First-principles data

When nickel hexachlorostannate [#148] is calculated with WC (remark: another spin order may be lower), the magnetic moment per formula unit is 2.00 μB.
We ran HSE on magnesium germanium phosphide [#26] and found that its magnetic moment per formula unit is 0.00 μB.
We ran r²SCAN on MgCr2Se4 (magnesium chromium selenide) [#227] and found that its magnetic moment per formula unit is 6.00 μB.
When NiFeCr4S8 (nickel iron chromium sulfide) [#216] is calculated with GGA-PBE (remark: not the ground state; doubtful), the magnetic moment per formula unit is 12.27 μB.
We ran r²SCAN on LaUSe5 [Pmmn] and found that its magnetic moment per formula unit is 0.00 μB.
We ran r²SCAN on sodium auride [#194] and found that its magnetic moment per formula unit is 0.00 μB.
When KAg3S2 (potassium silver sulfide) [#227] is calculated with r²SCAN+rVV10, the magnetic moment per formula unit is 0.00 μB.
We ran r²SCAN on Nb2CBi2 [#164] and found that its magnetic moment per formula unit is 0.00 μB.